AuCsF4 (#71) by r2SCAN meta-GGA → vibrational free energy (50 K) 41 meV/atom, vibrational free energy (100 K) 35 meV/atom, vibrational free energy (200 K) 12 meV/atom, vibrational free energy (298 K) -19 meV/atom, vibrational free energy (600 K) -157 meV/atom, vibrational free energy (1000 K) -398 meV/atom
Zr5Pb3O (P63/mcm) by r2SCAN meta-GGA → vibrational free energy (50 K) 27 meV/atom, vibrational free energy (100 K) 22 meV/atom, vibrational free energy (200 K) 0.0 meV/atom, vibrational free energy (298 K) -33 meV/atom, vibrational free energy (600 K) -178 meV/atom, vibrational free energy (1000 K) -430 meV/atom
MgFeC2O6 (#2) by r2SCAN+U → vibrational free energy (50 K) 108 meV/atom, vibrational free energy (100 K) 107 meV/atom, vibrational free energy (200 K) 101 meV/atom, vibrational free energy (298 K) 89 meV/atom, vibrational free energy (600 K) 23 meV/atom, vibrational free energy (1000 K) -112 meV/atom
AuRbH4 (#15) by r2SCAN meta-GGA → vibrational free energy (50 K) 137 meV/atom, vibrational free energy (100 K) 132 meV/atom, vibrational free energy (200 K) 116 meV/atom, vibrational free energy (298 K) 94 meV/atom, vibrational free energy (600 K) 0.0 meV/atom, vibrational free energy (1000 K) -168 meV/atom
Nb4SiTe4 (Pbam) by r2SCAN+rVV10 → vibrational free energy (50 K) 33 meV/atom, vibrational free energy (100 K) 29 meV/atom, vibrational free energy (200 K) 10 meV/atom, vibrational free energy (298 K) -19 meV/atom, vibrational free energy (600 K) -152 meV/atom, vibrational free energy (1000 K) -388 meV/atom
Gd2TeS2 (#164) by r2SCAN+rVV10 → vibrational free energy (50 K) 28 meV/atom, vibrational free energy (100 K) 23 meV/atom, vibrational free energy (200 K) 1 meV/atom, vibrational free energy (298 K) -33 meV/atom, vibrational free energy (600 K) -178 meV/atom, vibrational free energy (1000 K) -430 meV/atom
Nb2SrO6 (#14) by r2SCAN meta-GGA → vibrational free energy (50 K) 67 meV/atom, vibrational free energy (100 K) 65 meV/atom, vibrational free energy (200 K) 56 meV/atom, vibrational free energy (298 K) 40 meV/atom, vibrational free energy (600 K) -47 meV/atom, vibrational free energy (1000 K) -216 meV/atom
Ti4Pb2O9F2 (#12) by r2SCAN meta-GGA → vibrational free energy (50 K) 61 meV/atom, vibrational free energy (100 K) 59 meV/atom, vibrational free energy (200 K) 47 meV/atom, vibrational free energy (298 K) 28 meV/atom, vibrational free energy (600 K) -68 meV/atom, vibrational free energy (1000 K) -251 meV/atom
Al7Sr6O16 (#220) by r2SCAN meta-GGA → vibrational free energy (50 K) 72 meV/atom, vibrational free energy (100 K) 70 meV/atom, vibrational free energy (200 K) 61 meV/atom, vibrational free energy (298 K) 45 meV/atom, vibrational free energy (600 K) -40 meV/atom, vibrational free energy (1000 K) -206 meV/atom
tetragonal CdAg2I4 (#121) by r2SCAN+rVV10 → vibrational free energy (50 K) 11 meV/atom, vibrational free energy (100 K) 0.0 meV/atom, vibrational free energy (200 K) -39 meV/atom, vibrational free energy (298 K) -90 meV/atom, vibrational free energy (600 K) -290 meV/atom, vibrational free energy (1000 K) -616 meV/atom